Q: What does DFT-r2SCAN give for Rb14S (No. 148)?
A: The formation energy is -0.2 eV/atom.

Task: estimate the DFT-PBEsol result for Li2PdGa (No. 216) (remark: without LO-TO splitting).
Answer: highest zone-center phonon 426 cm-1

Task: estimate the DFT-PBE result for LiMgPdCd (F-43m).
Answer: lowest optical phonon at the zone centre (negative if imaginary) 125.8 cm⁻¹

Q: What does DFT-r2SCAN give for Th7Ni3 (No. 186)?
A: The magnetic moment is 0.0 μB/atom.

Task: estimate the DFT-PBE result for the (0001) facet of corundum-type rhodium(III) oxide (9.4 Å film).
Answer: surface ionization energy 5.0 eV

Q: What does DFT-r2SCAN give for Nb2In2Pb13S3 (P-6m2)?
A: The density is 9.77 g/cm³, the energy above competing phases is 22 meV/atom, the cohesive energy is 3.47 eV/atom and the states at Fermi level is 0.39 per eV per atom.

Task: estimate the EAM (force field) result for Ta3Mo (No. 123).
Answer: elastic constant C44 93.41 GPa, Poisson's ratio (Hill average) 0.335, longitudinal speed of sound in a polycrystal 4.463 km/s, transverse speed of sound in a polycrystal 2.225 km/s and elastic Debye temperature 287.4 K

Q: What does DFT-r2SCAN give for Nb2Si2C3 (No. 139)?
A: The lowest optical phonon at the zone centre (negative if imaginary) is -76.05 cm⁻¹.

Q: What does PET-OMat-S (machine-learned potential) give for NiCuAl3 (No. 156)?
A: The lowest optical phonon at the zone centre (negative if imaginary) is 159.7 cm⁻¹.

Q: What does DFT-r2SCAN give for Sr2InTaO6 (P21/c)?
A: The density is 7.01 g/cm³, the energy above competing phases is -43 meV/atom and the cohesive energy is 6.08 eV/atom.

Task: estimate the r2SCAN+rVV10, averaged at 300 K result for Bi3O2SI3 (P4mm).
Answer: mean hole mass 0.53 mₑ

Task: estimate the PBEsol with the coupling to phonons result for Sr2RhPtH6 (No. 225).
Answer: Sommerfeld coefficient γ 3.87 mJ/(mol K²)

Q: What does DFT-PBE give for Pu7Mg5B6 (No. 157)?
A: The volume is 18 Å³/atom.

Q: What does DFT-r2SCAN give for Yb2O2(CN2) (No. 164)?
A: The density is 7.50 g/cm³, the energy above competing phases is -44 meV/atom and the cohesive energy is 5.93 eV/atom.

Q: What does r2SCAN+U give for K6Mn7Sb3O18 (No. 1)?
A: The density is 4.43 g/cm³ and the energy above competing phases is 37 meV/atom.

Task: estimate the r2SCAN+rVV10 result for the (110) facet of ZrVAs (No. 139).
Answer: surface energy 2.0 J/m2